r²SCAN with HSE06 band edges predicts that a vacant P site (VP) in AsMgPSi (I2$_1$2$_1$2$_1$, orthorhombic) (remark: further charges may be stable) has a zero-phonon transition energy for electron capture by the q = +1 defect of 1.04 eV and a ⟨ħω⟩ (e⁻ capture, initial q = +1) of 20 meV.

r²SCAN gives Pd8PtAl2 (C2/m) an elastic constant C$_{11}$ of 272 GPa, an elastic constant C$_{12}$ of 154 GPa, an elastic constant C$_{13}$ of 115 GPa, an elastic constant C$_{22}$ of 233 GPa, an elastic constant C$_{23}$ of 159 GPa and an elastic constant C$_{33}$ of 290 GPa.